Calculations on ErFe2B2C (I4/mmm, no. 139) with r2SCAN yield a V/N of 11.1 Å³ per atom.